{"formula": "Fe3Ir4Si", "sg": "P-3m1", "xc": "r²SCAN", "D_calc [g/cm^3]": 15.01, "cohesive energy Ec [eV per atom]": 6.14, "electronic DOS g(EF) [per eV per atom]": 0.544}
{"formula": "Ba2Pd2Zn", "sg": "C2/c", "xc": "r²SCAN", "D_calc [g/cm^3]": 6.95, "decomposition energy (negative if stable) [meV atom⁻¹]": 31, "cohesive energy Ec [eV per atom]": 3.28, "electronic DOS g(EF) [per eV per atom]": 0.61}
{"formula": "KSn2P2", "sg": "P63/mmc", "xc": "r²SCAN", "D_calc [g/cm^3]": 4.25, "decomposition energy (negative if stable) [meV atom⁻¹]": 10, "cohesive energy Ec [eV per atom]": 3.14, "electronic DOS g(EF) [per eV per atom]": 0.29}
{"formula": "ZnBe2Cl6", "sg": "P-4n2", "xc": "PBE", "D_calc [g/cm^3]": 2.16, "decomposition energy (negative if stable) [meV atom⁻¹]": 13, "cohesive energy Ec [eV per atom]": 3.27}
{"formula": "RbTaS3", "sg": "Cmc21", "xc": "r²SCAN+rVV10", "D_calc [g/cm^3]": 4.68, "decomposition energy (negative if stable) [meV atom⁻¹]": -22, "cohesive energy Ec [eV per atom]": 5.01}
{"formula": "MgZr6Cd", "sg": "P4/mmm", "xc": "r²SCAN+rVV10", "D_calc [g/cm^3]": 6.30, "decomposition energy (negative if stable) [meV atom⁻¹]": 22, "cohesive energy Ec [eV per atom]": 4.91, "electronic DOS g(EF) [per eV per atom]": 0.96}
{"formula": "LaF3", "sg": "P-3c1", "xc": "r²SCAN", "D_calc [g/cm^3]": 5.94, "decomposition energy (negative if stable) [meV atom⁻¹]": -873, "cohesive energy Ec [eV per atom]": 6.15, "experimental value": "density = 5.9 g/cm³ (hexagonal, 298 K), cohesive energy = 6.13 eV per atom (heats of formation)"}
{"formula": "PdTl", "sg": "P63/mmc", "xc": "r²SCAN", "D_calc [g/cm^3]": 11.92, "cohesive energy Ec [eV per atom]": 3.30, "electronic DOS g(EF) [per eV per atom]": 0.33}
{"formula": "thenardite-type Cd2SiO4", "xc": "r²SCAN", "D_calc [g/cm^3]": 6.01, "decomposition energy (negative if stable) [meV atom⁻¹]": -13, "cohesive energy Ec [eV per atom]": 4.67}
{"formula": "KBeAs", "sg": "P63/mmc", "xc": "r²SCAN+rVV10", "D_calc [g/cm^3]": 3.05, "decomposition energy (negative if stable) [meV atom⁻¹]": 15, "cohesive energy Ec [eV per atom]": 3.16}
{"formula": "Ti2FeNiSb2", "sg": "R3m", "xc": "r²SCAN", "D_calc [g/cm^3]": 7.40, "cohesive energy Ec [eV per atom]": 4.54}
{"formula": "Zr2As", "sg": "P63/mmc", "xc": "r²SCAN", "D_calc [g/cm^3]": 6.40, "decomposition energy (negative if stable) [meV atom⁻¹]": 317, "cohesive energy Ec [eV per atom]": 5.48, "electronic DOS g(EF) [per eV per atom]": 0.91}
{"formula": "CaAg2", "sg": "P6/mmm", "xc": "r²SCAN", "D_calc [g/cm^3]": 6.07, "cohesive energy Ec [eV per atom]": 2.86, "electronic DOS g(EF) [per eV per atom]": 0.35}
{"formula": "BaCdIn3", "sg": "I-4m2", "xc": "r²SCAN", "D_calc [g/cm^3]": 6.70, "decomposition energy (negative if stable) [meV atom⁻¹]": -6, "cohesive energy Ec [eV per atom]": 2.55, "electronic DOS g(EF) [per eV per atom]": 0.31}
{"formula": "KVWCl6", "sg": "P3", "xc": "r²SCAN+U", "D_calc [g/cm^3]": 3.01, "decomposition energy (negative if stable) [meV atom⁻¹]": 15}
{"formula": "KLiAg2S2", "sg": "P21/m", "xc": "r²SCAN+rVV10", "D_calc [g/cm^3]": 4.18, "cohesive energy Ec [eV per atom]": 3.25}
{"formula": "Ti3Mo3Ge2C", "sg": "P-62m", "xc": "r²SCAN", "D_calc [g/cm^3]": 7.63, "cohesive energy Ec [eV per atom]": 5.60, "electronic DOS g(EF) [per eV per atom]": 0.49}
{"formula": "Ca4Al6O12S", "sg": "I-43m", "xc": "r²SCAN", "D_calc [g/cm^3]": 2.47, "decomposition energy (negative if stable) [meV atom⁻¹]": 11, "cohesive energy Ec [eV per atom]": 6.15}
{"formula": "NiMnS2", "sg": "R3m", "xc": "r²SCAN+rVV10", "D_calc [g/cm^3]": 4.35, "cohesive energy Ec [eV per atom]": 4.33}
{"formula": "Li3Fe2V3O8", "sg": "C2/m", "xc": "r²SCAN+U", "D_calc [g/cm^3]": 4.65, "decomposition energy (negative if stable) [meV atom⁻¹]": 36}
{"formula": "Ta2BS2", "sg": "R-3m", "xc": "r²SCAN+rVV10", "D_calc [g/cm^3]": 8.88, "cohesive energy Ec [eV per atom]": 6.90, "electronic DOS g(EF) [per eV per atom]": 0.265}
{"formula": "YFeN2", "sg": "I-42d", "xc": "r²SCAN+rVV10", "D_calc [g/cm^3]": 5.50, "decomposition energy (negative if stable) [meV atom⁻¹]": 220, "cohesive energy Ec [eV per atom]": 5.60}
{"formula": "Ba3Er4O9", "sg": "R3", "xc": "HSE06", "D_calc [g/cm^3]": 7.70}
{"formula": "CoPd2Se2", "sg": "Ibam", "xc": "r²SCAN", "D_calc [g/cm^3]": 8.91, "decomposition energy (negative if stable) [meV atom⁻¹]": 62, "cohesive energy Ec [eV per atom]": 3.85, "electronic DOS g(EF) [per eV per atom]": 0.48}
{"formula": "KPrBi6", "sg": "Fm-3m", "xc": "r²SCAN", "D_calc [g/cm^3]": 9.47, "electronic DOS g(EF) [per eV per atom]": 0.57}
{"formula": "CrFe5C2", "sg": "P21/m", "xc": "PBE", "D_calc [g/cm^3]": 7.86, "decomposition energy (negative if stable) [meV atom⁻¹]": 68, "cohesive energy Ec [eV per atom]": 5.51, "electronic DOS g(EF) [per eV per atom]": 0.87}
{"formula": "Ba2CrRuO6", "sg": "Fm-3m", "xc": "r²SCAN+U", "D_calc [g/cm^3]": 6.90}
{"formula": "LiGa2SbO6", "sg": "P1", "xc": "r²SCAN+U", "D_calc [g/cm^3]": 5.51, "decomposition energy (negative if stable) [meV atom⁻¹]": 68}
{"formula": "TaO2F", "sg": "P4/mmm", "xc": "r²SCAN+rVV10", "D_calc [g/cm^3]": 6.41, "decomposition energy (negative if stable) [meV atom⁻¹]": 146, "cohesive energy Ec [eV per atom]": 6.86}
{"formula": "KPt2Si2", "sg": "I4/mmm", "xc": "r²SCAN", "D_calc [g/cm^3]": 8.45, "decomposition energy (negative if stable) [meV atom⁻¹]": 153, "cohesive energy Ec [eV per atom]": 4.84, "electronic DOS g(EF) [per eV per atom]": 0.41}
{"formula": "Ti2Ta3", "sg": "R-3m", "xc": "r²SCAN+rVV10", "D_calc [g/cm^3]": 12.02, "decomposition energy (negative if stable) [meV atom⁻¹]": 71, "cohesive energy Ec [eV per atom]": 6.90, "electronic DOS g(EF) [per eV per atom]": 1.30}
{"formula": "PtIn", "sg": "C2/m", "xc": "r²SCAN", "D_calc [g/cm^3]": 13.65, "cohesive energy Ec [eV per atom]": 4.61, "electronic DOS g(EF) [per eV per atom]": 0.33}